First-principles data

Calculations on K substituting for Rb (next to 2 Br and 4 Cl) in Rb4Cl3Br in I4/mmm (1 in 16) with HSE06 yield a substitution energy of 0.01 eV.

With HSE06, we obtain for an Al-on-Pd substitution in GeNiPd in P4/nmm (1 in 8) a substitution energy of 2.13 eV.

With r2SCAN+rVV10, we obtain for a Pb-on-Ag substitution in ordered Ag2S0.5Se0.5 in P4mm (1 in 16) a substitution energy of 0.37 eV.

Calculations on a Mg-on-Si substitution (site 1 of 2) in Pt2Si in P31m (1 in 9) with HSE06 yield a substitution energy of 1.24 eV.